Computed values

formula, symmetry, method, mean distance from the Ag site to its 5 nearest neighbours [Å]
AgZnSO4F, C2/c, HSE, 2.501